Li<sub>2</sub>PbI<sub>4</sub> in No. 74 / PET-OMat-S (machine-learned potential) / conventional cell volume (28 atoms) 1030 Å³
Cd<sub>4</sub>SSe<sub>2</sub>Te in No. 160 / r²SCAN+SOC / volume of the conventional unit cell (hexagonal axes) 706.1 Å³ / number of formula units Z 3